Compound, Symmetry, Method, Result
K₂AgGeBr₅, "Cmc2₁, #36", r²SCAN with spin–orbit coupling, energy separation of the spin-split valence bands 0.00 meV; valence-band spin-splitting constant 0.12 eV Å; conduction-band spin splitting Δc 4 meV
LiMgBeH₅, "C2/c, #15", r²SCAN with spin–orbit coupling, energy separation of the spin-split valence bands 0.00 meV; valence-band spin-splitting constant 0.00 eV Å; conduction-band spin splitting Δc 0.00 meV; conduction-band spin-splitting coefficient α 0.00 eV Å
Cs2Li2GeS4, P-1, r²SCAN with spin–orbit coupling, energy separation of the spin-split valence bands 0.00 meV; valence-band spin-splitting constant 0.00 eV Å; conduction-band spin splitting Δc 0.00 meV; conduction-band spin-splitting coefficient α 0.00 eV Å
GaSe (gallium(II) selenide), "C2/m, #12", r²SCAN with spin–orbit coupling, energy separation of the spin-split valence bands 0.00 meV; valence-band spin-splitting constant 0.00 eV Å; conduction-band spin splitting Δc 0.00 meV; conduction-band spin-splitting coefficient α 0.00 eV Å
BaLa₂In₂S₇, "Pbam, #55", r²SCAN with spin–orbit coupling, energy separation of the spin-split valence bands 0.00 meV; valence-band spin-splitting constant 0.00 eV Å; conduction-band spin splitting Δc 0.00 meV; conduction-band spin-splitting coefficient α 0.00 eV Å
C₁₁H₅AuCl₂F₅N, "P-1, #2", r²SCAN with spin–orbit coupling, energy separation of the spin-split valence bands 0.00 meV; valence-band spin-splitting constant 0.00 eV Å; conduction-band spin splitting Δc 0.00 meV; conduction-band spin-splitting coefficient α 0.00 eV Å
Sr3Zn2O4Cl2, I4/mmm, r²SCAN with spin–orbit coupling, energy separation of the spin-split valence bands 0.00 meV; valence-band spin-splitting constant 0.00 eV Å; conduction-band spin splitting Δc 0.00 meV; conduction-band spin-splitting coefficient α 0.00 eV Å
Sr₂Zr₇O₁₆, "R-3, #148", r²SCAN with spin–orbit coupling, energy separation of the spin-split valence bands 0.00 meV; valence-band spin-splitting constant 0.00 eV Å; conduction-band spin splitting Δc 0.00 meV; conduction-band spin-splitting coefficient α 0.00 eV Å
CsRbPdS₂, "Imm2, #44", r²SCAN with spin–orbit coupling, energy separation of the spin-split valence bands 0.00 meV; valence-band spin-splitting constant 0.06 eV Å; conduction-band spin splitting Δc 8 meV
CaBi2S4, Pnma, r²SCAN with spin–orbit coupling, energy separation of the spin-split valence bands 0.00 meV; valence-band spin-splitting constant 0.00 eV Å; conduction-band spin splitting Δc 0.00 meV; conduction-band spin-splitting coefficient α 0.00 eV Å
Li2ZnW2O8, P-1, r²SCAN with spin–orbit coupling, energy separation of the spin-split valence bands 0.00 meV; valence-band spin-splitting constant 0.00 eV Å; conduction-band spin splitting Δc 0.00 meV; conduction-band spin-splitting coefficient α 0.00 eV Å
SrAg₂ZnF₆, "P2₁/c, #14", r²SCAN with spin–orbit coupling, energy separation of the spin-split valence bands 0.00 meV; valence-band spin-splitting constant 0.00 eV Å; conduction-band spin splitting Δc 0.00 meV; conduction-band spin-splitting coefficient α 0.00 eV Å
valentinite (diantimony trioxide), -, r²SCAN with spin–orbit coupling, energy separation of the spin-split valence bands 0.00 meV; valence-band spin-splitting constant 0.00 eV Å; conduction-band spin splitting Δc 0.00 meV; conduction-band spin-splitting coefficient α 0.00 eV Å
Sr2AuP, P21/m, r²SCAN with spin–orbit coupling, energy separation of the spin-split valence bands 0.00 meV; valence-band spin-splitting constant 0.00 eV Å; conduction-band spin splitting Δc 0.00 meV; conduction-band spin-splitting coefficient α 0.00 eV Å
perovskite BaZrS3, Pnma, r²SCAN with spin–orbit coupling, energy separation of the spin-split valence bands 0.00 meV; valence-band spin-splitting constant 0.00 eV Å; conduction-band spin splitting Δc 0.00 meV; conduction-band spin-splitting coefficient α 0.00 eV Å
Ca₃Sn₂Si₄O₁₄, "C2/c, #15", r²SCAN with spin–orbit coupling, energy separation of the spin-split valence bands 0.00 meV; valence-band spin-splitting constant 0.00 eV Å; conduction-band spin splitting Δc 0.00 meV; conduction-band spin-splitting coefficient α 0.00 eV Å
C₁₆H₂₂Br₂N₂, "P-1, #2", r²SCAN with spin–orbit coupling, energy separation of the spin-split valence bands 0.00 meV; valence-band spin-splitting constant 0.00 eV Å; conduction-band spin splitting Δc 0.00 meV; conduction-band spin-splitting coefficient α 0.00 eV Å
Sn₂OF₂, "C2/m, #12", r²SCAN with spin–orbit coupling, energy separation of the spin-split valence bands 0.00 meV; valence-band spin-splitting constant 0.00 eV Å; conduction-band spin splitting Δc 0.00 meV; conduction-band spin-splitting coefficient α 0.00 eV Å
Cs₂AtBr₇, "I4/mmm, #139", r²SCAN with spin–orbit coupling, energy separation of the spin-split valence bands 0.00 meV; valence-band spin-splitting constant 0.00 eV Å; conduction-band spin splitting Δc 0.00 meV; conduction-band spin-splitting coefficient α 0.00 eV Å
C₁₆H₁₄O₂, "P2₁, #4", r²SCAN with spin–orbit coupling, energy separation of the spin-split valence bands 1 meV; conduction-band spin splitting Δc 0.00 meV
AgRhSe₂, "R-3m, #166", r²SCAN with spin–orbit coupling, energy separation of the spin-split valence bands 0.00 meV; valence-band spin-splitting constant 0.00 eV Å; conduction-band spin splitting Δc 0.00 meV; conduction-band spin-splitting coefficient α 0.00 eV Å
CsVO2(NO3)2, P212121, r²SCAN with spin–orbit coupling, energy separation of the spin-split valence bands 0.00 meV; conduction-band spin splitting Δc 0.00 meV
C16H13NO, P-1, r²SCAN with spin–orbit coupling, energy separation of the spin-split valence bands 0.00 meV; valence-band spin-splitting constant 0.00 eV Å; conduction-band spin splitting Δc 0.00 meV; conduction-band spin-splitting coefficient α 0.00 eV Å
Ag₂SnTeSe₂, "Cmc2₁, #36", r²SCAN with spin–orbit coupling, energy separation of the spin-split valence bands 12 meV; valence-band spin-splitting constant 0.70 eV Å; conduction-band spin splitting Δc 0.00 meV; conduction-band spin-splitting coefficient α 0.42 eV Å
Rb₄La₃ScSe₈, "R-3m, #166", r²SCAN with spin–orbit coupling, energy separation of the spin-split valence bands 0.00 meV; valence-band spin-splitting constant 0.00 eV Å; conduction-band spin splitting Δc 0.00 meV; conduction-band spin-splitting coefficient α 0.00 eV Å
RuSbAs, "Pmn2₁, #31", r²SCAN with spin–orbit coupling, energy separation of the spin-split valence bands 74 meV; conduction-band spin splitting Δc 47 meV
YBi3O4Cl4, Pmm2, r²SCAN with spin–orbit coupling, energy separation of the spin-split valence bands 12 meV; valence-band spin-splitting constant 0.17 eV Å; conduction-band spin splitting Δc 41 meV; conduction-band spin-splitting coefficient α 0.62 eV Å
CaB₃O₄(OH)₃·H₂O, "P2₁/c, #14", r²SCAN with spin–orbit coupling, energy separation of the spin-split valence bands 0.00 meV; valence-band spin-splitting constant 0.00 eV Å; conduction-band spin splitting Δc 0.00 meV; conduction-band spin-splitting coefficient α 0.00 eV Å
(NH4)2SO4, Pnma, r²SCAN with spin–orbit coupling, energy separation of the spin-split valence bands 0.00 meV; valence-band spin-splitting constant 0.00 eV Å; conduction-band spin splitting Δc 0.00 meV; conduction-band spin-splitting coefficient α 0.00 eV Å
Cs₂RbBiF₆, "Fm-3m, #225", r²SCAN with spin–orbit coupling, energy separation of the spin-split valence bands 0.00 meV; valence-band spin-splitting constant 0.00 eV Å; conduction-band spin splitting Δc 0.00 meV; conduction-band spin-splitting coefficient α 0.00 eV Å
FrTl(SeO4)2, R-3, r²SCAN with spin–orbit coupling, energy separation of the spin-split valence bands 0.00 meV; valence-band spin-splitting constant 0.00 eV Å; conduction-band spin splitting Δc 0.00 meV; conduction-band spin-splitting coefficient α 0.00 eV Å
Cs₂PdSb₂, "Cmcm, #63", r²SCAN with spin–orbit coupling, energy separation of the spin-split valence bands 0.00 meV; valence-band spin-splitting constant 0.00 eV Å; conduction-band spin splitting Δc 0.00 meV; conduction-band spin-splitting coefficient α 0.00 eV Å